Calculated properties

## As<sub>2</sub>CCsK [C2/m], superlattice with a 4 + 4 repeat
DFT-LDA results
remark: doubtful: it includes the strain energy of another functional's geometry
enthalpy of formation: 0.1 eV/atom

## Al<sub>12</sub>LaO<sub>19</sub> [P6<sub>3</sub>mc]
r2SCAN meta-GGA results
remark: has imaginary modes
most imaginary phonon frequency: -406 cm^-1

## C<sub>6</sub>H<sub>7</sub>BrO<sub>3</sub> [P2<sub>1</sub>2<sub>1</sub>2<sub>1</sub>], point defect V<sub>Br</sub>
HSE06 hybrid DFT results
(+/0) CTL above the VBM: 0.78 eV
donor ionization energy (+/0): 4.59 eV
acceptor ionization energy (0/−): 4.05 eV
(0/−) CTL below the CBM: 1.32 eV

## Ag<sub>2</sub>AlGaSe<sub>4</sub> [I-4], (001) in-plane biaxial strain of +1.6%
DFT (PBEsol) results
average electron effective mass: 0.08 mₑ